* orthorhombic SrIrGa$_2$ in Cmcm, 193Ir Mössbauer effect: r²SCAN isomer shift (IS) at the Ir site relative to Ir metal 0.80 mm/s
* tetragonal La$_2$IrPt$_3$Ge$_4$ in P$\bar{4}$m2, 193Ir Mössbauer effect: r²SCAN isomer shift (IS) at the Ir site relative to Ir metal -0.54 mm/s
* monoclinic RbCoIrS$_3$ in P2$_1$/m, 193Ir Mössbauer effect: r²SCAN isomer shift (IS) at the Ir site relative to Ir metal -0.83 mm/s
* orthorhombic Ti$_6$Fe$_5$Ir in Immm, 193Ir Mössbauer effect: r²SCAN isomer shift (IS) at the Ir site relative to Ir metal 2.28 mm/s
* orthorhombic Y$_2$RhIrAl$_4$ in Amm2, 193Ir Mössbauer effect: r²SCAN isomer shift (IS) at the Ir site relative to Ir metal 1.21 mm/s
* tetragonal Gd$_2$IrPb in P4/mmm, 193Ir Mössbauer effect: r²SCAN isomer shift (IS) at the Ir site relative to Ir metal 1.81 mm/s
* rhombohedral Sc$_4$IrPd$_2$Ag in R$\bar{3}$m, 193Ir Mössbauer effect: r²SCAN isomer shift (IS) at the Ir site relative to Ir metal 2.00 mm/s
* ZrRhIrPt in Pmmm, 193Ir Mössbauer spectrum: r²SCAN isomer shift (IS) at the Ir site relative to Ir metal 0.53 mm/s